1. Ti5Sn3As (space group P6_3/mcm, hexagonal): r2SCAN ρλ along the worst axis 35.4 ×10⁻¹⁶ Ω m²
2. NaBiGeO4 (space group Pnma, orthorhombic): r2SCAN principal EFG component V_zz at the Na site 1.01 ×10²¹ V/m², (V_xx − V_yy)/V_zz at the Na site 0.47, unsigned quadrupole coupling constant (QCC) of Na 2.53 MHz, highest Na NQR frequency 1.31 MHz, principal EFG component V_zz at the Bi site 14.1 ×10²¹ V/m², (V_xx − V_yy)/V_zz at the Bi site 0.60